Simulation summary

compound & symmetry & theory & result \\
\hline
MgCdSTe & R3m, no. 160 & DFT (LDA) & conventional cell volume (hexagonal axes) 336.5 Å³; number of formula units Z 3; volume per atom 28.04 Å³ \\
Pt5AlSn & P4/mmm & DFT (r2SCAN) & unit cell volume 117.0 Å³; number of formula units Z 1; volume per atom 16.71 Å³ \\
TaSnSi$_{8}$C$_{10}$ & Pm, no. 6 & MACE-MPA-0 (machine-learned potential) & volume of the unit cell 229.4 Å³; number of atoms in the cell 20 \\
Au5Cu4 & I4/mmm & SG4 & volume of the unit cell (18 atoms) 262.5 Å³ \\